DFT results

PBE run on Pb2ZrNbO6 in P4/mmm finished: unit cell volume (10 atoms) = 141.9 Å³
LDA run on AlGaSeS in P-3m1 finished: unit cell volume = 178.2 Å³, number of formula units Z = 2